Calculated properties

Y2Cu3As4 (P4/nmm)
functional: r²SCAN+rVV10
net magnetic moment: 0.00 μB per formula unit

Pb2HfTiO6 (R3)
functional: hybrid DFT (HSE06)
magnetic moment: 0.00 μB/formula unit

Dy4Pt4BiSb3 (P-43m)
functional: DFT (PBEsol)
remark: another spin order may be lower
total magnetic moment per formula unit: 19.49 μB

NpSb (Fm-3m)
functional: DFT (LDA)
magnetic moment per formula unit: 3.90 μB

Bi8S3 (R-3m)
functional: rev-vdW-DF2
net moment per formula unit: 0.00 μB

ZrTe (I41md)
functional: DFT (r2SCAN)
magnetic moment: 0.00 μB/formula unit

Cs3Re3S4I4 (Fm-3m)
functional: r²SCAN+rVV10
total magnetic moment: 0.00 μB per formula unit

Al35GeAs36 (P-3m1)
functional: DFT (r2SCAN)
total spin moment: 0.00 μB per formula unit

Y2NiN2 (I4/mmm)
functional: DFT (r2SCAN)
net magnetic moment: 0.00 μB per formula unit

CrNb3N4 (R-3m)
functional: PW91
remark: another spin order may be lower
total spin moment per formula unit: 2.24 μB

marcasite CrSb2
functional: LAK
remark: in its own antiferromagnetic order
magnetic moment: 0.00 μB/formula unit

Ca7Ge (Cmcm)
functional: DFT (PBE)
magnetic moment: 0.00 μB per formula unit